Calculated properties

[DFT-r2SCAN] Zr6IrP2 (P-62m): mean net atomic charge of Zr from Bader analysis = 1.10 e, mean net atomic charge of Ir from Bader analysis = -2.65 e, mean net atomic charge of P from Bader analysis = -1.99 e
[r²SCAN+U] SrCa3Cr4O8 (P4/mmm): calculated band gap with SOC = 1.19 eV
[DFT-r2SCAN] L21 Ni2CuSn: N(EF) = 0.51 per eV per atom
[DFT-r2SCAN] Ca3U2PuN6 (C2/m): enthalpy of formation = -1.54 eV per atom